Calculated properties

PET-MAD-S 1.6 (machine-learned potential) run on Ba₂N₂Ru [I4/mmm, no. 139] finished: unit cell volume (10 atoms) = 224.4 Å³
r2SCAN meta-GGA run on HfN₂Ta [P-3m1, no. 164] finished: volume of the unit cell (4 atoms) = 45.39 Å³
Hartree-Fock run on Al₄AsB₂Sb₅ [P3m1, no. 156] finished: conventional cell volume = 303.9 Å³, number of formula units Z = 1, volume per atom = 25.33 Å³
AM05 run on KN₃ [R-3m, no. 166] finished: unit cell volume (hexagonal axes) = 253.1 Å³, number of atoms in the cell = 12
N12 run on OV [P6₃mc, no. 186] finished: cell volume (4 atoms) = 39.51 Å³, volume per atom = 9.878 Å³
DFT (PBEsol) run on Ge₂Ti [Pnma, no. 62] finished: volume of the unit cell = 191.7 Å³, number of atoms in the cell = 12
WC run on chalcopyrite BCuS₂ finished: unit cell volume (Z = 4) = 221.7 Å³
r2SCAN+rVV10 run on CrSSe [P2₁/m, no. 11] finished: unit cell volume (Z = 2) = 112.8 Å³
r2SCAN+rVV10 run on CBi [P21] finished: cell volume V (Z = 40) = 1730 Å³, volume per atom = 21.63 Å³
HSE06 hybrid DFT run on GeMgV [P4/nmm, no. 129] finished: cell volume V (Z = 2) = 98.87 Å³
r2SCAN+rVV10 run on CsGeS₂SeTl [C2/m, no. 12] finished: unit cell volume = 742.6 Å³, number of formula units Z = 4, volume per atom = 30.94 Å³
r2SCAN+rVV10 run on Ni₂Te₃Ti [P2₁/m, no. 11] finished: unit cell volume (Z = 2) = 270.6 Å³
PBE+D3(BJ) run on CaO₃Si [R-3c, no. 167] finished: cell volume V (hexagonal axes) = 411.4 Å³, number of atoms in the cell = 30, volume per atom = 13.71 Å³
DFT-LDA run on C₂PdU₂ [I4/mmm, no. 139] finished: unit cell volume = 146.5 Å³, number of atoms in the cell = 10
DFT (PBEsol) run on C₂Hf₂TiW₃ [P3m1, no. 156] finished: unit cell volume (8 atoms) = 117.0 Å³
r2SCAN meta-GGA run on As₂Ca₄S [I-42d, no. 122] finished: cell volume (28 atoms) = 688.0 Å³